Calculated properties

La2Pd3PtGa3Al3 [P3m1] by PET-MAD-S 1.6 (machine-learned potential) → volume of the unit cell 220.9 Å³, number of atoms in the cell 12
Ga3AlP3Sb [Amm2] by r2SCAN → volume of the unit cell 357.1 Å³, number of formula units Z 2
SrN6 [Fddd] by HSE06 → volume of the unit cell (Z = 8) 852.7 Å³
Au2Al [Cmc2_1] by HISS → volume of the unit cell (Z = 4) 203.8 Å³, volume per atom 16.98 Å³
AlB3As4 [R3m] by r2SCAN → volume of the unit cell (hexagonal axes, Z = 3) 380.5 Å³, volume per atom 15.85 Å³
B2 PdIn by r2SCAN → volume of the unit cell (Z = 1) 34.88 Å³
AlSi3C3N [P3m1] by r2SCAN → volume of the unit cell (8 atoms) 82.88 Å³
ZnGePAs [Cc] by HSE06 → volume of the unit cell 342.3 Å³, number of formula units Z 4